Calculated properties

When Al5NbTi2 (#139) is calculated with r2SCAN meta-GGA, the incompressibility is 127 GPa.
When Sr3Li4Ge2N6 (#12) is calculated with r2SCAN meta-GGA, the incompressibility is 92 GPa.
We ran r2SCAN meta-GGA on SnCu4As4P6 (#160) and found that its incompressibility is 63 GPa.
We ran MACE-MPA-0 (machine-learned potential) on TiVGe (#189) and found that its incompressibility is 156 GPa.
When Sr2Ag2SeSF2 (P4mm) is calculated with r2SCAN meta-GGA, the incompressibility is 62 GPa.
We ran r2SCAN meta-GGA on LaMnCuGe2 (I-4m2) and found that its incompressibility is 91 GPa.
We ran r2SCAN+D3(BJ) on Nb2Pt2S6TeSe (Cm) and found that its incompressibility is 51 GPa.
When In2(CN2)3 (R-3c) is calculated with r2SCAN meta-GGA, the incompressibility is 82 GPa.
When MoCa2O4 (#61) is calculated with r2SCAN+U, the incompressibility is 142 GPa.
We ran DFT (PBEsol) on iridium(III) oxide (#167) and found that its incompressibility is 271 GPa.
When Pd8Mo (#139) is calculated with r2SCAN meta-GGA, the incompressibility is 201 GPa.
We ran r2SCAN+rVV10 on In2BiS4 (#126) and found that its incompressibility is 23 GPa.